Computed values

Co$_2$Fe$_2$Ge in R$\bar{3}$m, rhombohedral, (10$\bar{1}$1) facet, terminated by a half-occupied layer of Ge, with Fe beneath; r²SCAN; change in distance of the outermost Ge atoms from the slab midplane on relaxation -0.07 angstrom
MnNdGeH in P4/nmm, tetragonal, (100) facet, MnNdGeH-terminated, with MnNdGeH beneath; r²SCAN; change in distance of the outermost Nd atoms from the slab midplane on relaxation -0.15 angstrom; change in distance of the outermost Mn atoms from the slab midplane on relaxation -0.07 angstrom; change in distance of the outermost Ge atoms from the slab midplane on relaxation 0.03 angstrom; change in distance of the outermost H atoms from the slab midplane on relaxation -0.10 angstrom